First-principles data

Task: estimate the r²SCAN result for CuGeTi [Pnma].
Answer: formation energy -0.46 eV per atom

Task: estimate the r²SCAN result for Mg3N4Ta [I4/mmm].
Answer: formation energy -1.02 eV per atom

Task: estimate the r²SCAN result for LaMnN2 [Pmmn].
Answer: formation energy -1.15 eV per atom

Task: estimate the r²SCAN result for ordered Fe3Si0.5Ge0.5 [P-4m2] ((2+2) SL).
Answer: formation energy -0.14 eV per atom